DFT results

## zinc-blende ZnSe (F-43m), Se migration by the interstitial mechanism, path: the easiest that leads in all three directions
r2SCAN on a learned potential's paths results
energy barrier for 3D migration: 0.08 eV

## HgCdTe2 (P-4m2), Te migration by the interstitial mechanism, path: the easiest that leads in all three directions
r2SCAN+rVV10 on a learned potential's paths results
energy barrier for 3D migration: 0.37 eV

## A15 CoV3, Vac_V migration, path: the easiest that leads in all three directions
r2SCAN on a learned potential's paths results
energy barrier for 3D migration: 1.95 eV

## HgAgSI (Pmma), V_Ag migration, ion charge: 1, path: the easiest that leads in all three directions
r2SCAN+rVV10 on a learned potential's paths results
energy barrier for 3D migration: 0.88 eV